{"compound": "R-3c AlF3(01-12) on R-3m BaSiF6(10-10)", "method": "r2SCAN+rVV10", "interfacial work of separation [J/m²]": 0.69, "shortest distance across the interface [Å]": 1.85, "interfacial dipole [eV]": 1.88}
{"compound": "trigonal ordered Hg₀.₂₅Zn₀.₇₅Se₀.₇₅Te₀.₂₅", "space_group": "P3m1", "method": "PET-OMat-S (machine-learned potential)", "cell volume per atom [Å³/atom]": 26.7}
{"compound": "BaBiTaO6", "space_group": "P-31c", "method": "r2SCAN", "K0 [GPa]": 83}
{"compound": "hexagonal BaGeSi₃O₉", "space_group": "P6̄c2", "method": "r2SCAN", "effective e33 along the optimum direction [C m⁻²]": 0.06, "effective d33 along the optimum direction [pC/N]": 0.4, "max. shear d coefficient [pC/N]": 0.8, "absolute hydrostatic piezoelectric constant dh [pC/N]": 0.0, "max. longitudinal piezo voltage constant g [mV m/N]": 6.2, "highest thickness coupling coefficient k_t² [%]": 0.0}
{"compound": "tetragonal Ba-Mg compound Ba₄Mg", "space_group": "I4/mmm", "method": "r2SCAN", "cohesive energy [eV/atom]": 2.00, "density ρ [g/cm3]": 3.30}
{"compound": "orthorhombic Yb-Rh-Al compound YbRhAl", "space_group": "Pnma", "method": "r2SCAN", "C44 [GPa]": 52.6, "C55 [GPa]": 37.7, "C66 [GPa]": 33.5}
{"compound": "monoclinic InBi₂O₄F", "space_group": "C2/m", "method": "r2SCAN shifted to the HSE06 gap", "photon energy hν at the 1 per micron onset of direct absorption [eV]": 3.77, "calculated blueshift of the absorption onset from the bandgap [eV]": 0.37, "photon energy hν at the 10 per micron onset of direct absorption [eV]": 4.41, "direct contribution to the absorption coefficient at 589 nm [per μm]": 0.00, "η_max of an ideal 0.5 μm thick solar cell (direct transitions only) [%]": 0.8}
{"compound": "monoclinic barium hafnium vanadium oxide (Ba₃Hf₂VO₉)", "space_group": "C2/m", "system": "at T = 300 K", "method": "r2SCAN+U", "Λ_median of heat-carrying phonons [nm]": 20, "median phonon group velocity (heat-carrying modes) [km/s]": 2.6, "median heat-carrier lifetime [ps]": 7.8}
{"compound": "Rb3Ca2Br3Cl4", "space_group": "Immm", "method": "r2SCAN+rVV10", "electron band mass [m₀]": 0.43}
{"compound": "monoclinic C₁₄H₈AgN₅(111̄)", "space_group": "C2/c", "system": "terminated by 2 H, with 2 C beneath, from the bulk band edges", "method": "HSE06", "surface ionisation energy [eV]": 5.67}
{"compound": "monoclinic calcium manganese bromide (CaMnBr₄)", "space_group": "C2/m", "method": "r2SCAN+U+rVV10 shifted to the HSE06 gap", "RI (589 nm, ⊥ bc plane)": 1.87, "nc(589 nm)": 1.91, "refractive index n along [010] at λ = 589 nm": 1.91}
{"compound": "monoclinic Dy₂O₃", "space_group": "C2/m", "system": "missing dysprosium atom (v_{Dy}), on the 4i (0.19, 0, 0.14) site", "method": "r2SCAN with HSE06 band edges", "emission FWHM at 300 K for electron capture in charge state -2 [eV]": 0.70}